First-principles data

BClBrI [P21/m, No. 11]
functional: PET-OMat-S+D3(BJ) (machine-learned potential)
remark: without LO-TO splitting
ω_max(Γ): 870 cm-1